DFT results

We ran GGA-PBEsol on Cu2DyLaSi2 in P-3m1, No. 164 and found that its spin polarization near E_F is -77.28 % and its largest local magnetic moment (spin contribution) is 4.781 μ_B.
When the Co8Mn (001) surface in I4/mmm, No. 139 (t_film = 3.5 Å) is calculated with r²SCAN, the spin polarization near E_F is -54.08 % and the largest local magnetic moment (spin contribution) is 4.050 μ_B.
When a substitutional Ce impurity at the Nb site in Nb2Cu3O8 in P-1, No. 2 (substitution level 1/4) is calculated with GGA-PBEsol (remark: not the ground state; doubtful), the spin polarization near E_F is -4.81 % and the net spin magnetic moment per cell is 2.618 μ_B.